Calculated properties

intermetallic BaZnPb in P6_3/mmc was studied in r²SCAN + SOC (remark: The undoped crystal's own electrons and holes change the coefficient by 10 μV/K or more up to 10²⁰ per cm³ at 300 K, up to 10²⁰ at 600 K and up to 10²¹ at 900 K, and the second set's often at heavier doping and lower temperature too. Those values, of which some even have their sign reversed, hang on the overlap, and on giving electrons and holes the same relaxation time. r2SCAN can close a real gap), where its undoped carriers of each sign (300 K) equals 2.3e+20 per cm³, its undoped carriers of each sign (600 K) equals 2.7e+20 per cm³ and its undoped carriers of each sign (900 K) equals 3.4e+20 per cm³.

Within r²SCAN + SOC, Li2CuAs in P63/mmc (remark: The undoped crystal's own electrons and holes change the coefficient by 10 μV/K or more up to 10²¹ per cm³ at 300 K, up to 10²¹ at 600 K and up to 10²¹ at 900 K, and the second set's often at heavier doping and lower temperature too. Those values hang on the overlap, and on giving electrons and holes the same relaxation time. r2SCAN can close a real gap. HSE06 gives these bands no gap) is found to have a undoped carriers of each sign (300 K) of 4.8e+20 per cm³, a undoped carriers of each sign (600 K) of 4.9e+20 per cm³ and a undoped carriers of each sign (900 K) of 5.2e+20 per cm³.

Within r²SCAN + SOC, Ag2CdGeTe2Se2 in Fmm2 (remark: The undoped crystal's own electrons and holes change the coefficient by 10 μV/K or more up to 10¹⁹ per cm³ at 300 K, up to 10²⁰ at 600 K and up to 10²⁰ at 900 K, and the second set's often at heavier doping and lower temperature too. Those values, of which some even have their sign reversed, hang on the gap, and on giving electrons and holes the same relaxation time. r2SCAN usually makes a gap too narrow. HSE06 gives these bands a gap of 0.41 eV) is found to have a undoped carriers of each sign (300 K) of 9.4e+17 per cm³, a undoped carriers of each sign (600 K) of 5.6e+18 per cm³ and a undoped carriers of each sign (900 K) of 1.9e+19 per cm³.

BiCuOSe in P4/nmm was studied in HSE06 + SOC, where its undoped carriers of each sign (600 K) equals 7.3e+16 per cm³ and its undoped carriers of each sign (900 K) equals 1.6e+18 per cm³.

Within r²SCAN + SOC, the palladium indium phosphide Pd5InP in P4/mmm (remark: The undoped crystal's own electrons and holes change the coefficient by 10 μV/K or more up to 10²¹ per cm³ at 300 K, up to 10²¹ at 600 K and up to 10²¹ at 900 K, and the second set's often at heavier doping and lower temperature too. Those values, of which some even have their sign reversed, hang on the overlap, and on giving electrons and holes the same relaxation time. r2SCAN can close a real gap) is found to have a undoped carriers of each sign (300 K) of 1.9e+21 per cm³, a undoped carriers of each sign (600 K) of 2e+21 per cm³ and a undoped carriers of each sign (900 K) of 2e+21 per cm³.

the gallium telluride GaTe in R3m was studied in HSE06 + SOC, where its undoped carriers of each sign (600 K) equals 5.3e+15 per cm³ and its undoped carriers of each sign (900 K) equals 1.7e+17 per cm³.

Within HSE06 + SOC, AgCu2SbS4 in I-42m is found to have a undoped carriers of each sign (600 K) of 1.6e+16 per cm³ and a undoped carriers of each sign (900 K) of 4.5e+17 per cm³.

Within r²SCAN + SOC, ordered Mg0.2Cd0.8O in I-4 (remark: The undoped crystal's own electrons and holes change the coefficient by 10 μV/K or more up to 10¹⁸ per cm³ at 600 K and up to 10¹⁹ at 900 K, and the second set's often at heavier doping and lower temperature too. Those values, of which some even have their sign reversed, hang on the gap, and on giving electrons and holes the same relaxation time. r2SCAN usually makes a gap too narrow. HSE06 gives these bands a gap of 1.62 eV) is found to have a undoped carriers of each sign (600 K) of 9.1e+16 per cm³ and a undoped carriers of each sign (900 K) of 1.6e+18 per cm³.

the lithium silicide LiSi in I4_1/a was studied in r²SCAN + SOC (remark: The undoped crystal's own electrons and holes change the coefficient by 10 μV/K or more up to 10¹⁹ per cm³ at 300 K, up to 10²⁰ at 600 K and up to 10²⁰ at 900 K, and the second set's often at heavier doping and lower temperature too. Those values, of which some even have their sign reversed, hang on the gap, and on giving electrons and holes the same relaxation time. r2SCAN usually makes a gap too narrow. HSE06 gives these bands a gap of 0.23 eV), where its undoped carriers of each sign (300 K) equals 4.1e+18 per cm³, its undoped carriers of each sign (600 K) equals 2.3e+19 per cm³ and its undoped carriers of each sign (900 K) equals 6.4e+19 per cm³.

ordered AgTe0.5S0.5 in Cmc2_1 was studied in r²SCAN + SOC (remark: The undoped crystal's own electrons and holes change the coefficient by 10 μV/K or more up to 10²⁰ per cm³ at 300 K, up to 10²⁰ at 600 K and up to 10²¹ at 900 K, and the second set's often at heavier doping and lower temperature too. Those values, of which some even have their sign reversed, hang on the overlap, and on giving electrons and holes the same relaxation time. r2SCAN can close a real gap. HSE06 gives these bands no gap), where its undoped carriers of each sign (300 K) equals 3e+20 per cm³, its undoped carriers of each sign (600 K) equals 3.3e+20 per cm³ and its undoped carriers of each sign (900 K) equals 3.7e+20 per cm³.

Within r²SCAN + SOC, Ge2Sb2S5 in P-3m1 (remark: The undoped crystal's own electrons and holes change the coefficient by 10 μV/K or more up to 10²⁰ per cm³ at 300 K, up to 10²⁰ at 600 K and up to 10²¹ at 900 K, and the second set's often at heavier doping and lower temperature too. Those values, of which some even have their sign reversed, hang on the overlap, and on giving electrons and holes the same relaxation time. r2SCAN can close a real gap. HSE06 gives these bands a gap of 0.07 eV) is found to have a undoped carriers of each sign (300 K) of 8.5e+19 per cm³, a undoped carriers of each sign (600 K) of 1.6e+20 per cm³ and a undoped carriers of each sign (900 K) of 2.5e+20 per cm³.

Within r²SCAN + SOC, Cu2SiS3 in Cmc21 is found to have a undoped carriers of each sign (900 K) of 1.7e+16 per cm³.

ZnInGaTe2Se2 in C2 was studied in r²SCAN + SOC, where its undoped carriers of each sign (600 K) equals 1.5e+14 per cm³ and its undoped carriers of each sign (900 K) equals 1.8e+16 per cm³.

Within HSE06 + SOC, PtSeS in P3m1 is found to have a undoped carriers of each sign (300 K) of 2.9e+14 per cm³, a undoped carriers of each sign (600 K) of 2.8e+17 per cm³ and a undoped carriers of each sign (900 K) of 4e+18 per cm³.

Within HSE06 + SOC, the copper molybdenum telluride Cu2MoTe4 in I-42m is found to have a undoped carriers of each sign (600 K) of 9.7e+16 per cm³ and a undoped carriers of each sign (900 K) of 2.3e+18 per cm³.

Within r²SCAN + SOC, Bi2O2Se in I4/mmm (remark: The undoped crystal's own electrons and holes change the coefficient by 10 μV/K or more up to 10¹⁸ per cm³ at 600 K and up to 10¹⁹ at 900 K, and the second set's often at heavier doping and lower temperature too. Those values, of which some even have their sign reversed, hang on the gap, and on giving electrons and holes the same relaxation time. r2SCAN usually makes a gap too narrow. HSE06 gives these bands a gap of 0.82 eV) is found to have a undoped carriers of each sign (600 K) of 2.3e+17 per cm³ and a undoped carriers of each sign (900 K) of 3e+18 per cm³.